* BaMgPb (P4/nmm): DFT (PBE) unit-cell volume (6 atoms) 208.6 Å³
* ZnCu$_2$O$_4$ (I4$_1$/amd, no. 141): r2SCAN+U unit-cell volume 304.6 Å³, number of atoms in the cell 28